r²SCAN run on Pd₅Cu₇ [C2/m, #12] finished: energy above hull (E_hull) = 33 meV per atom, atomisation energy per atom = 4.07 eV per atom, density of states at the Fermi level = 0.32 per eV per atom, bare Sommerfeld coefficient = 8.9 mJ/(mol K²), ρ_calc = 10.37 g/cm3
r²SCAN run on K3Ag2HgF9 [C2/m] finished: energy above hull (E_hull) = 27 meV per atom, atomisation energy per atom = 3.17 eV per atom, density of states at the Fermi level = 0.09 per eV per atom, bare Sommerfeld coefficient = 3.0 mJ/(mol K²), ρ_calc = 4.70 g/cm3, ΔH_f (incl. SOC) = -2.060 eV per atom
r²SCAN run on ScAu₂Al₄ [Pnma, #62] finished: energy above hull (E_hull) = 22 meV per atom, atomisation energy per atom = 4.18 eV per atom, density of states at the Fermi level = 0.26 per eV per atom, bare Sommerfeld coefficient = 4.27 mJ/(mol K²), ρ_calc = 7.41 g/cm3, ΔH_f (incl. SOC) = -0.609 eV per atom
r2SCAN+rVV10 run on In₁₅SnBi₄ [P4/mmm, #123] finished: energy above hull (E_hull) = 54 meV per atom, atomisation energy per atom = 2.63 eV per atom, density of states at the Fermi level = 0.43 per eV per atom, bare Sommerfeld coefficient = 20.2 mJ/(mol K²), ρ_calc = 8.15 g/cm3, ΔH_f (incl. SOC) = 0.037 eV per atom
r²SCAN run on Pd₄CuIn₃ [P4/mmm, #123] finished: energy above hull (E_hull) = 38 meV per atom, atomisation energy per atom = 3.91 eV per atom, density of states at the Fermi level = 0.31 per eV per atom, bare Sommerfeld coefficient = 5.92 mJ/(mol K²), ρ_calc = 10.59 g/cm3
PBEsol+DMFT at 600 K with a fixed double counting, paramagnetic run on B20 cobalt monosilicide, double counting: fixed, bands: pbesol, kelvin: 600 finished: DMFT spectral gap in the paramagnetic state = 0.0 eV, DMFT quasiparticle mass enhancement m*/m_b = 1.32, Sommerfeld constant per formula unit calculated within DMFT = 1.0 mJ/(mol K²), largest long-lived local moment along one axis in paramagnetic DMFT = 0.08 μ_B, largest unscreened (instantaneous) local moment along one axis within DMFT = 1.32 μ_B; vs expt.: CoSi (B20, P213): Sommerfeld coefficient = 1.1 mJ/(mol K²)
r2SCAN+U+rVV10 run on In₂CrF₄ [P2/m, #10] finished: energy above hull (E_hull) = 155 meV per atom, density of states at the Fermi level = 0.12 per eV per atom, bare Sommerfeld coefficient = 2.03 mJ/(mol K²), ρ_calc = 5.20 g/cm3
r²SCAN run on Ni₃GeS [Pmc2₁, #26] finished: energy above hull (E_hull) = 40 meV per atom, atomisation energy per atom = 4.47 eV per atom, density of states at the Fermi level = 0.49 per eV per atom, bare Sommerfeld coefficient = 5.75 mJ/(mol K²), ρ_calc = 6.91 g/cm3
PET-OMAD-S (machine-learned potential) run on inverse perovskite La₃InO finished: frequency of the lowest Γ-point optical mode (negative values denote imaginary frequencies) = 62.43 cm-1, α_V/3 (300 K) = 11.94 ×10⁻⁶ K⁻¹, overall Grueneisen parameter (T = 300 K) = 1.486, heat capacity at 300 K under constant pressure = 121.60 J/(mol K), entropy at 298.15 K = 230.35 J/(mol K)
r²SCAN run on Sc₇Sn₃ [Immm, #71] finished: energy above hull (E_hull) = 34 meV per atom, atomisation energy per atom = 4.37 eV per atom, density of states at the Fermi level = 0.67 per eV per atom, bare Sommerfeld coefficient = 15.8 mJ/(mol K²), ρ_calc = 4.87 g/cm3, ΔH_f (incl. SOC) = -0.573 eV per atom
PBEsol+DMFT run on PdCuPTe₂ [Cmc2₁, #36] finished: γ = 4.650 mJ/(mol K²)
r2SCAN+rVV10 run on K3NpSn2Te6 [C2/m] finished: atomisation energy per atom = 3.37 eV per atom, density of states at the Fermi level = 0.36 per eV per atom, bare Sommerfeld coefficient = 10.3 mJ/(mol K²), ρ_calc = 5.27 g/cm3, ΔH_f (incl. SOC) = -0.894 eV per atom
r2SCAN+U+rVV10 run on Rb₂WCl₆ [C2/m, #12] finished: heat capacity at constant volume (50 K) = 99.0 J/(mol K), heat capacity at constant volume (100 K) = 158.4 J/(mol K), heat capacity at constant volume (200 K) = 200.7 J/(mol K), heat capacity at constant volume (298 K) = 212.4 J/(mol K), heat capacity at constant volume (600 K) = 221.4 J/(mol K), heat capacity at constant volume (1000 K) = 223.2 J/(mol K)
r2SCAN, harmonic, at constant volume run on Sr₂Hf₇O₁₆ [R3̄, #148] finished: C_V(298 K) from r2SCAN harmonic phonons = 482 J/(mol K)
PBEsol+DMFT run on Sc₂TiRu₃Si₃ [Amm2, #38] finished: γ = 10.017 mJ/(mol K²)
r²SCAN run on Cr₂AlB₆ [P6/mmm, #191] finished: energy above hull (E_hull) = 24 meV per atom, atomisation energy per atom = 5.55 eV per atom, density of states at the Fermi level = 0.19 per eV per atom, bare Sommerfeld coefficient = 3.96 mJ/(mol K²), ρ_calc = 4.58 g/cm3
r²SCAN run on La₂Pd₅Si₂ [P4/mmm, #123] finished: energy above hull (E_hull) = 24 meV per atom, atomisation energy per atom = 5.10 eV per atom, density of states at the Fermi level = 0.45 per eV per atom, bare Sommerfeld coefficient = 9.54 mJ/(mol K²), ρ_calc = 8.64 g/cm3
r²SCAN run on Sr₂Au₂Al [C2/m, #12] finished: energy above hull (E_hull) = 36 meV per atom, atomisation energy per atom = 3.51 eV per atom, density of states at the Fermi level = 0.67 per eV per atom, bare Sommerfeld coefficient = 7.85 mJ/(mol K²), ρ_calc = 7.42 g/cm3, ΔH_f (incl. SOC) = -0.721 eV per atom
PBEsol+DMFT run on AuNi₂Si [I4/mcm, #140] finished: γ = 6.416 mJ/(mol K²)
r²SCAN run on Pd₂Ge [I4/mmm, #139] finished: energy above hull (E_hull) = 79 meV per atom, atomisation energy per atom = 4.47 eV per atom, density of states at the Fermi level = 0.29 per eV per atom, bare Sommerfeld coefficient = 2.04 mJ/(mol K²), ρ_calc = 9.61 g/cm3; vs expt.: Pd2Ge (Fe2P type, P-62m): density = 10.69 g/cm³ (X-ray density)
r²SCAN run on ScTi₂Ta [P4/mmm, #123] finished: energy above hull (E_hull) = 102 meV per atom, atomisation energy per atom = 5.24 eV per atom, density of states at the Fermi level = 1.10 per eV per atom, bare Sommerfeld coefficient = 10.40 mJ/(mol K²), ρ_calc = 6.86 g/cm3, ΔH_f (incl. SOC) = 0.098 eV per atom
r²SCAN run on Ba₂SrCaPd [P4/mmm, #123] finished: energy above hull (E_hull) = 52 meV per atom, atomisation energy per atom = 2.68 eV per atom, density of states at the Fermi level = 0.78 per eV per atom, bare Sommerfeld coefficient = 9.25 mJ/(mol K²), ρ_calc = 3.58 g/cm3
r²SCAN run on hafnium (Hf) [P6₃/mmc, #194] finished: heat capacity at constant volume (50 K) = 14.0 J/(mol K), heat capacity at constant volume (100 K) = 21.3 J/(mol K), heat capacity at constant volume (200 K) = 24.0 J/(mol K), heat capacity at constant volume (298 K) = 24.5 J/(mol K), heat capacity at constant volume (600 K) = 24.8 J/(mol K), heat capacity at constant volume (1000 K) = 24.9 J/(mol K); vs expt.: Hf (hexagonal, P63/mmc): heat capacity = 25.73 J/(mol K)
r²SCAN run on WFeB2 [Amm2] finished: energy above hull (E_hull) = 59 meV per atom, atomisation energy per atom = 6.53 eV per atom, density of states at the Fermi level = 0.41 per eV per atom, bare Sommerfeld coefficient = 3.88 mJ/(mol K²), ρ_calc = 11.56 g/cm3, ΔH_f (incl. SOC) = -0.265 eV per atom